Simulation summary

MnO7Y3 in No. 20 was studied in DFT (r2SCAN), where its largest d33 over all crystal orientations equals 0.7 pC/N, its piezoelectric coefficient e33 along the direction of its maximum equals 0.12 C/m2, its max. clamped-film piezoelectric constant e31,f equals 0.14 C/m2, its hydrostatic piezoelectric charge coefficient equals 0.0 pC/N and its maximum shear piezoelectric coefficient equals 1.7 pC/N.